Crystal & Space group & Method & Result \\
\hline
Cd$_{2}$Se$_{3}$TeZn$_{2}$ & Cm & Stillinger-Weber (force field) & average volume per atom 26.6 Å3/atom \\
Ag$_{8}$CaGa$_{4}$ & I4/mmm & r2SCAN & hyperbolic bandwidth 0.00 eV; average interband dielectric loss factor ε″ over the 800–2500 nm band 49 \\